{"formula": "orthorhombic CoLaSi₂", "sg": "Cmcm", "case": "element: Co", "xc": "r2SCAN, with a core hole", "mean Co 2p3/2 binding energy with a core hole [eV]": 777.83, "range of the Co 2p3/2 binding energies over the sites [eV]": 0.00}